DFT results

Q: What does r2SCAN meta-GGA give for tetragonal Fe4Ni15Si [P4/mmm]?
A: The volume of the conventional unit cell is 215.4 Å³ and the number of atoms in the cell is 20.

Task: estimate the HSE06 hybrid DFT result for orthorhombic GdCoPbSi2 [Aem2].
Answer: volume of the conventional unit cell (20 atoms) 374.8 Å³

Q: What does PBE+D3(BJ) give for monoclinic TiCl4 [P2/c]?
A: The volume of the conventional unit cell (Z = 2) is 247.9 Å³.

Task: estimate the r2SCAN meta-GGA result for monoclinic Se2S [P21/c].
Answer: volume of the conventional unit cell (Z = 4) 355.4 Å³

Task: estimate the MACE-MPA-0 (machine-learned potential) result for cubic K2OsBr6 [Fm-3m].
Answer: volume of the conventional unit cell (Z = 4) 1213 Å³ and volume per atom 33.71 Å³

Task: estimate the r2SCAN meta-GGA result for monoclinic Pb3Hg2Se3Te2 [Cm].
Answer: volume of the conventional unit cell (20 atoms) 617.4 Å³

Q: What does r2SCAN meta-GGA give for orthorhombic YBi2Cu3O3Se3 [Pmmn]?
A: The volume of the conventional unit cell is 406.8 Å³ and the number of atoms in the cell is 24.

Task: estimate the MACE-MPA-0 (machine-learned potential) result for Cs4AgBr3 [Cmmm].
Answer: volume of the conventional unit cell 827.7 Å³ and number of atoms in the cell 16

Task: estimate the PET-MAD-S 1.6+D3(BJ) (machine-learned potential) result for tetragonal NaMg2InSe4 [I-42m].
Answer: volume of the conventional unit cell 444.2 Å³ and number of formula units Z 2

Q: What does r²SCAN+U+rVV10 give for monoclinic LiMnRuBr6 [P2/m]?
A: The volume of the conventional unit cell (Z = 2) is 456.7 Å³.

Q: What does DFT (PBEsol) give for rhombohedral ordered Cd0.4Hg0.6S0.4Te0.6 [R3m]?
A: The volume of the conventional unit cell (hexagonal axes) is 912.8 Å³ and the number of atoms in the cell is 30.

Task: estimate the DFT (PBEsol) result for monoclinic SrZrSbAsO8 [Cm].
Answer: volume of the conventional unit cell 372.5 Å³ and number of formula units Z 2

Q: What does r²SCAN+U give for ThVO4 [P4/nmm]?
A: The volume of the conventional unit cell is 160.1 Å³ and the number of formula units Z is 2.

Q: What does rev-vdW-DF2 give for t-BaSnF4?
A: The volume of the conventional unit cell is 210.4 Å³ and the number of atoms in the cell is 12.

Q: What does rVV10 give for Sn2H2Cl4 [P21/c]?
A: The volume of the conventional unit cell is 391.5 Å³, the number of formula units Z is 2 and the volume per atom is 24.47 Å³.

Task: estimate the PET-OMat-S (machine-learned potential) result for rhombohedral Fe2Co2Sn [R-3m].
Answer: volume of the conventional unit cell (hexagonal axes) 196.6 Å³, number of formula units Z 3 and volume per atom 13.11 Å³

Q: What does HSEsol give for tetragonal Sr3Cu2Sc2O5S2 [I4/mmm]?
A: The volume of the conventional unit cell (28 atoms) is 417.2 Å³.

Task: estimate the GFN1-xTB (tight binding) result for tetragonal ordered Ga0.5Al0.5As [P-4m2].
Answer: volume of the conventional unit cell 182.4 Å³, number of atoms in the cell 8 and volume per atom 22.80 Å³

Task: estimate the DFT (PBEsol) result for CuAu-I-type GaSb0.5As0.5.
Answer: volume of the conventional unit cell (4 atoms) 102.3 Å³ and volume per atom 25.57 Å³

Q: What does r²SCANh give for monoclinic Zn4ZrTi3N8 [Cm]?
A: The volume of the conventional unit cell is 352.3 Å³ and the number of formula units Z is 2.

Q: What does r2SCAN meta-GGA give for monoclinic Cu4Sn2SeSTe4 [Cm]?
A: The volume of the conventional unit cell is 629.9 Å³, the number of formula units Z is 2 and the volume per atom is 26.25 Å³.

Task: estimate the r2SCAN meta-GGA result for orthorhombic Cu3In2Bi [Amm2].
Answer: volume of the conventional unit cell 235.9 Å³ and number of formula units Z 2

Q: What does r2SCAN meta-GGA give for orthorhombic Zn2AlNO2 [Cmc21]?
A: The volume of the conventional unit cell is 270.5 Å³ and the number of atoms in the cell is 24.

Q: What does vdW-DF3-opt1 give for rhombohedral SrMgSe2 [R-3m]?
A: The volume of the conventional unit cell (hexagonal axes) is 297.8 Å³ and the number of formula units Z is 3.

Q: What does WC give for monoclinic HgCd5Se3Te3 [Pm]?
A: The volume of the conventional unit cell (Z = 1) is 369.7 Å³ and the volume per atom is 30.80 Å³.

Task: estimate the PET-OMat-S (machine-learned potential) result for tetragonal Pt5PdCu4 [P4/mmm].
Answer: volume of the conventional unit cell 141.3 Å³, number of formula units Z 1 and volume per atom 14.13 Å³

Q: What does r2SCAN meta-GGA give for PtIn6Ga2O8 [Fm-3m]?
A: The volume of the conventional unit cell (68 atoms) is 1010 Å³ and the volume per atom is 14.86 Å³.

Task: estimate the revTPSS result for tetragonal CsBe4Sb3 [P4/mmm].
Answer: volume of the conventional unit cell (Z = 1) 184.6 Å³ and volume per atom 23.07 Å³

Task: estimate the PET-OMAD-S (machine-learned potential) result for Ga3Al5P8 [R3m].
Answer: volume of the conventional unit cell (hexagonal axes, 48 atoms) 976.0 Å³

Q: What does r2SCAN meta-GGA give for hexagonal MnAs [P63/mmc]?
A: The volume of the conventional unit cell (Z = 4) is 143.0 Å³.

Task: estimate the SevenNet-l3i5 (machine-learned potential) result for cubic Cs2TlMnCl6 [Fm-3m].
Answer: volume of the conventional unit cell (40 atoms) 1294 Å³

Task: estimate the DFT (PBEsol) result for AlB2-type MgB2.
Answer: volume of the conventional unit cell 28.45 Å³ and number of formula units Z 1